Computed values

[r2SCAN with HSE06 band edges] orthorhombic perovskite bismuth indate in Pna21, #33, Cl on the O site, Wyckoff position 4a (0.17, 0.16, 0.23): no. of unpaired e⁻ (charge +1) = 0.00, no. of unpaired e⁻ (charge 0) = 1, no. of unpaired e⁻ (charge -1) = 0.00
[r2SCAN with HSE06 band edges] tetragonal Sc2WO6 in P42/mnm, #136, W self-interstitial (remark: further charges may be stable): no. of unpaired e⁻ (charge +6) = 0.00, no. of unpaired e⁻ (charge +4) = 0.00, no. of unpaired e⁻ (charge +2) = 0.00, no. of unpaired e⁻ (charge +1) = 1, no. of unpaired e⁻ (charge 0) = 0.00
[r2SCAN with HSE06 band edges] trigonal Na14Cd2O9 in P-3, #147, N on the O site, at (x, y, z) = (0.04, 0.69, 0.66), Wyckoff 6g: no. of unpaired e⁻ (charge +1) = 2, no. of unpaired e⁻ (charge 0) = 1, no. of unpaired e⁻ (charge -1) = 0.00
[r2SCAN with HSE06 band edges] parawollastonite (calcium metasilicate), O-site vacancy, crystallographic site 4e, x/a = 0.24, y/b = 0.63, z/c = 0.01: no. of unpaired e⁻ (charge +2) = 0.00, no. of unpaired e⁻ (charge 0) = 0.00, no. of unpaired e⁻ (charge -1) = 1